DFT results

Compound & Symmetry & Functional & Remark & Result \\
\hline
MgZrHg$_{2}$ & P4/mmm & r²SCAN & - & L* value 78; CIELAB a* -2; CIE b* -3; C*$_{ab}$ 3 \\
Rh$_{4}$IrAl$_{5}$ & P4/mmm & HSE06 & doubtful: it includes the strain energy of another functional's geometry & formation enthalpy -1.32 eV per atom \\
Fr$_{2}$NaAlF$_{6}$ & R-3m & r²SCAN & - & energy above the hull (EAH) 0.0 meV per atom; calculated density 5.92 g/cm^3; heat of formation with spin-orbit effects included -3.394 eV per atom \\
YNi$_{4}$Ga$_{6}$ & P-6m2 & r²SCAN & - & second-order elastic constant C$_{11}$ 189 GPa; second-order elastic constant C$_{12}$ 110 GPa; second-order elastic constant C$_{13}$ 93.4 GPa; second-order elastic constant C$_{33}$ 213 GPa; second-order elastic constant C$_{44}$ 56.6 GPa \\